At the SevenNet-0 (machine-learned potential) level, PtAgCu2 (space group Pmm2) shows a cell volume V (Z = 2) of 116.9 Å³ and a volume per atom of 14.61 Å³.
According to r²SCAN, BeSe3Te2Zn4 (space group Imm2) has a cell volume V of 476.9 Å³ and a number of formula units Z of 2.
According to r²SCAN, Np3O12RbTl4 (space group Im-3m) has a cell volume V of 686.4 Å³ and a number of atoms in the cell of 40.
At the PBE level, MgRh2Be4 (space group I4/mmm) shows a cell volume V of 159.2 Å³ and a number of formula units Z of 2.